{"compound": "a-Se-Ge-Si-Ga (18 at.% Ge, 13 at.% Si and 9 at.% Ga, balance Se)", "method": "a learned potential", "ρ_mass [g cm⁻³]": 4.050, "number density n [atoms/nm³]": 34.653, "⟨CN⟩": 2.883}
{"compound": "CrTi2O6", "space_group": "P42/mnm", "method": "r2SCAN", "mass per unit volume [g cm⁻³]": 4.46, "energy relative to competing phases [meV atom⁻¹]": 58, "energy of cohesion [eV atom⁻¹]": 6.21}
{"compound": "amorphous zinc hafnium indium oxide (Zn0.73Hf0.19In0.08O1.23)", "method": "r2SCAN+rVV10", "remark": "a learned potential made the glass", "dens. [g cm⁻³]": 6.61}
{"compound": "amorphous As38In12Te50", "method": "r2SCAN+rVV10", "remark": "a learned potential made the glass", "mass density ρm [g cm⁻³]": 5.450, "Young's modulus (Y) [GPa]": 22.6, "CN_avg": 2.84, "mean nearest-neighbour bond distance [Å]": 2.704, "E_form [eV atom⁻¹]": -0.00971}
{"compound": "tetragonal BeZn2", "space_group": "I4/mmm", "method": "r2SCAN", "mass per unit volume [g cm⁻³]": 6.334, "mean nearest-neighbor separation [Å]": 2.477, "unit cell dimension a [Å]": 2.598, "c [Å]": 10.86, "⟨dNN⟩ (Zn site, 4-fold coordination) [Å]": 2.477}
{"compound": "monoclinic BiO4Te", "space_group": "Cc", "method": "r2SCAN", "mass per unit volume [g cm⁻³]": 7.90, "energy relative to competing phases [meV atom⁻¹]": -17, "energy of cohesion [eV atom⁻¹]": 3.88}
{"compound": "monoclinic Ag3GaO5Si", "space_group": "C2/c", "method": "r2SCAN", "mass per unit volume [g cm⁻³]": 6.03, "energy relative to competing phases [meV atom⁻¹]": 83, "energy of cohesion [eV atom⁻¹]": 4.47}
{"compound": "orthorhombic FNb2O7Ta", "space_group": "Cmmm", "method": "r2SCAN", "mass per unit volume [g cm⁻³]": 6.22}
{"compound": "monoclinic NiRhW", "space_group": "C2/m", "system": "2 + 2 superlattice", "method": "r2SCAN", "mass per unit volume [g cm⁻³]": 14.32, "mean nearest-neighbor separation [Å]": 2.576, "unit cell dimension a [Å]": 13.92, "lattice parameter b [Å]": 2.696, "c [Å]": 8.535, "cell angle beta (conventional cell) [deg]": 90.02}
{"compound": "orthorhombic CoMnSe3", "space_group": "Pmn21", "method": "r2SCAN+rVV10", "mass per unit volume [g cm⁻³]": 6.02, "energy relative to competing phases [meV atom⁻¹]": 117, "energy of cohesion [eV atom⁻¹]": 3.78, "density of states at the Fermi level [per eV per atom]": 0.28}
{"compound": "orthorhombic ordered Mg0.5Hg0.5O", "space_group": "Pmmn", "method": "r2SCAN", "mass per unit volume [g cm⁻³]": 8.602, "mean nearest-neighbor separation [Å]": 2.104, "unit cell dimension a [Å]": 3.206, "lattice parameter b [Å]": 4.172, "c [Å]": 7.415, "⟨dNN⟩ (Hg site, 6-fold coordination) [Å]": 2.567}
{"compound": "hexagonal ClSSc", "space_group": "P-6m2", "method": "HSE06+D3", "mass per unit volume [g cm⁻³]": 2.357, "mean nearest-neighbor separation [Å]": 2.480, "unit cell dimension a [Å]": 4.285, "c [Å]": 4.983, "⟨dNN⟩ (Sc site, 4-fold coordination) [Å]": 2.478}
{"compound": "ZrFeCo", "space_group": "Imma", "method": "r2SCAN", "mass per unit volume [g cm⁻³]": 7.90, "energy relative to competing phases [meV atom⁻¹]": 48, "energy of cohesion [eV atom⁻¹]": 5.22, "density of states at the Fermi level [per eV per atom]": 0.73}
{"compound": "a-SiAlBON (27 at.% Si, 7 at.% Al, 7 at.% B, 27.2 at.% O and 31.9 at.% N)", "method": "r2SCAN+rVV10", "remark": "a learned potential made the glass", "mass density ρm [g cm⁻³]": 2.694, "Young's modulus (Y) [GPa]": 151.658, "cation coordination number (mean)": 3.822, "mean nearest-neighbour bond distance [Å]": 1.681, "E_form [eV atom⁻¹]": -1.838}
{"compound": "a-Se-Sb-As (16 at.% Sb and 14 at.% As, balance Se)", "method": "r2SCAN+rVV10", "mass density ρm [g cm⁻³]": 4.765, "mean nearest-neighbour bond distance [Å]": 2.509, "E_form [eV atom⁻¹]": -0.058}
{"compound": "rhombohedral Ge3Te5", "space_group": "R-3m", "method": "r2SCAN+rVV10", "mass per unit volume [g cm⁻³]": 6.59, "energy relative to competing phases [meV atom⁻¹]": 111, "energy of cohesion [eV atom⁻¹]": 3.03, "density of states at the Fermi level [per eV per atom]": 0.54}
{"compound": "monoclinic MnO3Rb3", "space_group": "P21/c", "method": "r2SCAN+U", "mass per unit volume [g cm⁻³]": 4.19, "energy relative to competing phases [meV atom⁻¹]": -48}
{"compound": "hexagonal Ga2Sm", "space_group": "P6/mmm", "method": "r2SCAN", "mass per unit volume [g cm⁻³]": 7.39, "energy relative to competing phases [meV atom⁻¹]": -69, "density of states at the Fermi level [per eV per atom]": 0.38}
{"compound": "tetragonal MnO6Ti2", "space_group": "I41md", "method": "r2SCAN+U", "mass per unit volume [g cm⁻³]": 4.52}
{"compound": "orthorhombic MgO3Se", "space_group": "Pnma", "method": "r2SCAN+rVV10", "mass per unit volume [g cm⁻³]": 4.48, "energy relative to competing phases [meV atom⁻¹]": 17, "energy of cohesion [eV atom⁻¹]": 4.43}
{"compound": "orthorhombic MgO4SiZn", "space_group": "Imma", "method": "r2SCAN", "mass per unit volume [g cm⁻³]": 4.510, "mean nearest-neighbor separation [Å]": 1.838, "unit cell dimension a [Å]": 5.644, "lattice parameter b [Å]": 5.761, "c [Å]": 8.233, "⟨dNN⟩ (Si site, 6-fold coordination) [Å]": 1.824}
{"compound": "orthorhombic ordered Mg0.4Cd0.6Te0.2S0.8", "space_group": "Cmc21", "method": "r2SCAN", "mass per unit volume [g cm⁻³]": 4.12, "energy relative to competing phases [meV atom⁻¹]": 33, "energy of cohesion [eV atom⁻¹]": 3.15}
{"compound": "triclinic C12H11ClN4O", "space_group": "P-1", "method": "r2SCAN+rVV10", "mass per unit volume [g cm⁻³]": 1.55}
{"compound": "tetragonal Al7Os5Zn", "space_group": "I4mm", "method": "r2SCAN", "mass per unit volume [g cm⁻³]": 11.22, "energy relative to competing phases [meV atom⁻¹]": 71, "energy of cohesion [eV atom⁻¹]": 5.62, "density of states at the Fermi level [per eV per atom]": 0.30}
{"compound": "orthorhombic F6In2Mn", "space_group": "Imma", "method": "r2SCAN+U", "mass per unit volume [g cm⁻³]": 3.93, "energy relative to competing phases [meV atom⁻¹]": 41}
{"compound": "β-AuSe", "method": "optB86b-vdW", "mass per unit volume [g cm⁻³]": 9.91, "energy relative to competing phases [meV atom⁻¹]": 20, "density of states at the Fermi level [per eV per atom]": 0.17}
{"compound": "Ag2HgGeSe4", "space_group": "I-42m", "method": "r2SCAN+rVV10", "mass per unit volume [g cm⁻³]": 6.40}
{"compound": "orthorhombic Ir2O7Sn", "space_group": "Cmc21", "method": "r2SCAN+rVV10", "mass per unit volume [g cm⁻³]": 8.91, "energy relative to competing phases [meV atom⁻¹]": 121, "energy of cohesion [eV atom⁻¹]": 4.92, "density of states at the Fermi level [per eV per atom]": 0.18}
{"compound": "NiV2O6", "space_group": "P-1", "method": "r2SCAN+U", "mass per unit volume [g cm⁻³]": 4.36, "energy relative to competing phases [meV atom⁻¹]": 0}
{"compound": "orthorhombic Al7CoNb2Ti2", "space_group": "Imm2", "method": "r2SCAN", "mass per unit volume [g cm⁻³]": 4.763, "mean nearest-neighbor separation [Å]": 2.715, "unit cell dimension a [Å]": 3.917, "lattice parameter b [Å]": 3.928, "c [Å]": 23.99, "⟨dNN⟩ (Nb site, 12-fold coordination) [Å]": 2.833}
{"compound": "amorphous Hf80Y11Mg9 oxide", "method": "r2SCAN+rVV10", "remark": "a learned potential made the glass", "dens. [g cm⁻³]": 8.51}
{"compound": "amorphous hafnium niobium titanium lanthanum oxide (Hf0.3Nb0.27Ti0.23La0.2O2.035)", "method": "r2SCAN+rVV10", "remark": "a learned potential made the glass", "dens. [g cm⁻³]": 6.16}